DFT results

Q: What does GGA-PBEsol give for rocksaline MgMoN2?
A: The standard entropy at 298.15 K is 49.08 J/(mol K).

Task: estimate the PET-OMAD-S (machine-learned potential) result for La2AsTe (space group P4/mmm).
Answer: standard entropy at 298.15 K 178.96 J/(mol K)

Q: What does r²SCAN give for K2PdCl4 (space group P4/mmm, no. 123)?
A: The standard entropy at 298.15 K is 267.33 J/(mol K).

Q: What does r²SCAN give for ordered Hf0.5Zr0.5B2 (space group P6/mmm, no. 191)?
A: The standard entropy at 298.15 K is 38.82 J/(mol K).

Task: estimate the GGA-PBEsol result for YZrB4 (space group P6/mmm, no. 191).
Answer: standard entropy at 298.15 K 79.86 J/(mol K)

Q: What does PET-OMAD-S (machine-learned potential) give for BaSrAg2P2 (space group P-3m1, no. 164)?
A: The standard entropy at 298.15 K is 235.80 J/(mol K).

Task: estimate the r²SCAN result for MoAs (space group P-6m2, no. 187).
Answer: standard entropy at 298.15 K 54.18 J/(mol K)

Q: What does PET-OMAD-S (machine-learned potential) give for RuTi2 (space group I4/mmm, no. 139)?
A: The standard entropy at 298.15 K is 82.20 J/(mol K).